DFT-r2SCAN gives MnPd12Cu6 in R-3 a principal EFG component V_zz at the Mn site of -0.26 ×10²¹ V/m², a manganese electric field gradient (EFG) asymmetry parameter of 0.00, an unsigned quadrupole coupling constant (QCC) of Mn of 2.06 MHz, a highest-frequency Mn NQR line of 0.619 MHz, a principal EFG component V_zz at the Cu site of 0.58 ×10²¹ V/m² and a copper electric field gradient (EFG) asymmetry parameter of 0.93. DFT-r2SCAN gives LaPtGa2Ge in I4mm a principal EFG component V_zz at the La site of 4.56 ×10²¹ V/m², a lanthanum electric field gradient (EFG) asymmetry parameter of 0.00, an unsigned quadrupole coupling constant (QCC) of La of 22.7 MHz, a highest-frequency La NQR line of 4.87 MHz, a principal EFG component V_zz at the Ga site of 11.2 ×10²¹ V/m² and a gallium electric field gradient (EFG) asymmetry parameter of 0.33.